MoRh2Zn (space group P4/mmm) / PBEsol / lowest optical phonon at the zone centre (negative if imaginary) 140.0 cm⁻¹
Ag3AmF8 (space group C2/m) / r2SCAN / mean Bader basin volume (Ag) 17.5 Å³ / mean Bader basin volume (Am) 15.4 Å³ / mean Bader basin volume (F) 13.4 Å³
triclinic AgP15 (space group #2) / HSE06 / calculated layer band gap 1.84 eV
monoclinic AlY6S5 (space group #12) / r2SCAN / elastic constant (C46) 23.3 GPa